Calculated properties

## CdAg2GeSe3Te in Cm, under biaxial strain of +1.6% in the (010) plane
vdW-DF2 results
strain energy: 2.777 meV per atom
average in-plane stress (tensile positive): 0.884 GPa

## B2 iron monoaluminide, uniaxial strain ∥ [110]: +2%, transverse dimensions constant
MEAM (force field) results
strain energy: 3.127 meV per atom
stress along the uniaxial loading direction (positive for tension): 3.949 GPa

## beta-silicon nitride in P6_3/m, [0001]–[1-100] shear strain: +1.12%
MACE-MPA-0 (machine-learned potential) results
strain energy: 0.458 meV per atom
τ: 1.236 GPa

## AgGe2Te3 in C2/c, +2% biaxial strain in the (010) plane, other dimensions held
CHGNet 0.3.0 (machine-learned potential) results
strain energy: 5.429 meV per atom
average in-plane stress (tensile positive): 1.639 GPa

## Bi6S2Te7 in C2/m, under biaxial strain of -3% in the (100) plane
GFN1-xTB (tight binding) results
strain energy: 6.095 meV per atom
average in-plane stress (tensile positive): 0.106 GPa

## NiAuSn8 in C222, -2% biaxial strain in the (001) plane
r2SCAN results
remark: doubtful
strain energy: 9.253 meV per atom

## Al3P2As in I-4m2, under biaxial strain of +1% in the (110) plane
LDA results
strain energy: 1.560 meV per atom
average in-plane stress (tensile positive): 1.198 GPa

## FeAlSr6O2 in Fm-3m, [111] axis strained uniaxially by -1.5%
r2SCAN results
remark: doubtful: the cells may be in different spin or electronic states, so their differences needn't come from the stated change
strain energy: -30.46 meV per atom

## tetragonal yttrium dicarbide, under biaxial strain of -2% in the (001) plane
PET-OMat-S (machine-learned potential) results
strain energy: 8.944 meV per atom
average in-plane stress (tensile positive): -5.451 GPa

## Cu2Ga2STe3 in C2, -1% biaxial strain in the (001) plane
PBEsol results
strain energy: 1.496 meV per atom
average in-plane stress (tensile positive): -0.990 GPa

## AuCl3 in P21/c, +1% biaxial strain in the (001) plane, other dimensions held
rev-vdW-DF2 results
strain energy: -0.043 meV per atom
average in-plane stress (tensile positive): 0.260 GPa

## zincblende magnesium selenide in F-43m, (111) in-plane biaxial strain of +2.4%, no out-of-plane cell relaxation
PBEsol results
strain energy: 9.750 meV per atom
average in-plane stress (tensile positive): 2.412 GPa

## KBr2 in C2/m, under biaxial strain of +1.5% in the (100) plane
r2SCAN results
strain energy: 0.647 meV per atom
average in-plane stress (tensile positive): 0.176 GPa

## ScLu3Sb4 in Pm-3m, [111] axis strained uniaxially by -3%
PET-OMAD-S+D3(BJ) (machine-learned potential) results
strain energy: -0.448 meV per atom
stress along the uniaxial loading direction (positive for tension): 0.187 GPa

## Ni7Pt in Cmmm, under biaxial strain of +0.8% in the (001) plane
MEAM (force field) results
strain energy: 1.056 meV per atom
average in-plane stress (tensile positive): 1.861 GPa

## open-framework Si (Si24) in Cmcm, -1.6% uniaxial strain along [010]
PBEsol results
strain energy: 3.112 meV per atom
stress along the uniaxial loading direction (positive for tension): -2.849 GPa

## CdMgS2 in P3m1, uniaxial strain ∥ [1-100]: -3%, transverse dimensions constant
PBEsol results
strain energy: 5.802 meV per atom
stress along the uniaxial loading direction (positive for tension): -2.557 GPa

## Nb2SrBa3O9 in P-3m1, under biaxial strain of -1.2% in the (0001) plane
LDA results
strain energy: 2.700 meV per atom
average in-plane stress (tensile positive): -2.401 GPa

## TaSnO3 in C2, under biaxial strain of -0.8% in the (100) plane
PBEsol results
strain energy: 0.974 meV per atom
average in-plane stress (tensile positive): -0.957 GPa

## Tl2ICl in Amm2, under biaxial strain of -0.5% in the (001) plane
LDA results
strain energy: 0.260 meV per atom
average in-plane stress (tensile positive): -0.280 GPa

## Pd7V in I4/mmm, under biaxial strain of +2% in the (110) plane
GFN1-xTB (tight binding) results
strain energy: 7.200 meV per atom
average in-plane stress (tensile positive): 3.646 GPa

## B3PAsSb in Cm, -0.8% uniaxial strain along [100]
PET-OMAD-S (machine-learned potential) results
strain energy: 0.745 meV per atom
stress along the uniaxial loading direction (positive for tension): -2.138 GPa

## MgIn2S4 in P63mc, +0.5% uniaxial strain along [1-100]
rev-vdW-DF2 results
strain energy: 0.092 meV per atom
stress along the uniaxial loading direction (positive for tension): 0.254 GPa

## Pb2SnSe2Te in P-3m1, +4.5% biaxial strain in the (10-10) plane, other dimensions held
PBEsol results
strain energy: 39.30 meV per atom
average in-plane stress (tensile positive): 4.304 GPa